ilmenite-type zinc tin trioxide (R-3, #148); GGA-PBEsol; volume of the unit cell (hexagonal axes, 30 atoms): 343.6 Å³
aluminum oxide hydroxide (Cm, #8); PBE0; volume of the conventional unit cell (24 atoms): 172.6 Å³; volume per atom: 7.190 Å³
Pt6PbAl (P4/mmm); GGA-PBEsol; volume of the conventional unit cell (8 atoms): 125.6 Å³
CaAuBi (F-43m); GGA-PBEsol; cell volume V (Z = 4): 321.4 Å³
Zr<sub>26</sub>MoO<sub>54</sub> (Fm-3m, #225); r²SCAN; cell volume V: 3548 Å³; number of formula units Z: 4
Li<sub>3</sub>Pt (Pm-3m, #221); r²SCAN; unit-cell volume: 55.00 Å³; number of atoms in the cell: 4; volume per atom: 13.75 Å³
VMnSi<sub>4</sub> (P4/mmm, #123); r²SCAN; unit-cell volume (6 atoms): 72.00 Å³; volume per atom: 12.00 Å³
Na2CuSbO4 (P-6m2); revPBE; unit-cell volume: 120.3 Å³; number of formula units Z: 1
SnSi<sub>2</sub> (P3m1, #156); DFT-LDA; unit-cell volume (6 atoms): 143.9 Å³
TlCu<sub>3</sub>S<sub>2</sub> (P-3m1, #164); GGA-PBEsol; unit cell volume: 131.5 Å³; number of formula units Z: 1; volume per atom: 21.92 Å³
BaSr<sub>3</sub>Pd (I4mm, #107); PET-MAD-S 1.6 (machine-learned potential); volume of the conventional unit cell (Z = 2): 470.7 Å³
Ag1 Cs1 F6 Te1 (P1, #1); r²SCAN; volume of the unit cell (9 atoms): 176.1 Å³